largely disordered CdCu on amorphous HfO2 / DFT-r2SCAN (remark: a learned potential made the glass; this method failed its lab check) / gate electrode EWF 3.985 eV